* monoclinic iron ruthenium phosphide (FeRuP8) (space group C2), temperature: 300: Boltzmann equation in PET-MAD, on a structure that the potential relaxed and DFT didn't directionally averaged lattice contribution to the thermal conductivity at 300 K (MLFF + BTE) 30.80 W/(m·K), κph at 300 K along the most thermally conductive direction, from the BTE using a machine learning potential (MLP) 36.24 W/(m·K), lattice thermal conductivity along the least conductive direction at 300 K (BTE, machine-learned potential) 26.35 W/(m·K), ratio of maximum to minimum directional lattice thermal conductivity at 300 K from the Boltzmann transport equation with a machine learning interatomic potential 1.38, isotropic average of κl at 300 K in the absence of isotopic disorder (MLFF-based Boltzmann transport calculation) 31.71 W/(m·K), mean relative phonon linewidth at 300 K (BTE, machine-learning potential) 0.39 %
* MoGe2 (space group P6222), temperature: 300: Boltzmann equation in PET-MAD, on a structure that the potential relaxed and DFT didn't (remark: without scattering by electrons) directionally averaged lattice contribution to the thermal conductivity at 300 K (MLFF + BTE) 6.46 W/(m·K), κph at 300 K along the most thermally conductive direction, from the BTE using a machine learning potential (MLP) 9.65 W/(m·K), lattice thermal conductivity along the least conductive direction at 300 K (BTE, machine-learned potential) 4.87 W/(m·K), ratio of maximum to minimum directional lattice thermal conductivity at 300 K from the Boltzmann transport equation with a machine learning interatomic potential 1.98, isotropic average of κl at 300 K in the absence of isotopic disorder (MLFF-based Boltzmann transport calculation) 6.98 W/(m·K), BTE-calculated a-axis lattice thermal conductivity κL at T = 300 K using a machine learning potential (MLP) 4.87 W/(m·K)